DFT results

Calculations on MgPtPd2 (space group P4/mmm) with PET-OMat-S (machine-learned potential) yield a cell volume per atom of 15.6 A^3/atom. With HSE06, we obtain for a defect pair of a Be-site vacancy and F incorporated on the O sublattice in wurtzite beryllium oxide (space group P6_3mc) a double donor level (+/2+) above E_v of 0.22 eV, a double donor level (+/2+) below E_c of 9.36 eV, a donor level (0/+) above E_v of 1.16 eV, a donor level (0/+) below E_c of 8.41 eV, an acceptor level (−/0) above E_v of 1.78 eV and an acceptor level (−/0) below E_c of 7.79 eV.